Simulation summary

With r²SCAN+U+rVV10, we obtain for CsKMoBr6 [P312] a net magnetic moment μ of 0.00 μB per atom.
With GGA-PBEsol, we obtain for Sr2NiO2Cl2 [I4/mmm] (spins ferromagnetic) a net magnetic moment μ of 0.09 μB per atom.